Pb₃STeSe in Cmcm | HSE06 | mean bond length at the Te site for 6-fold coordination: 3.177 Å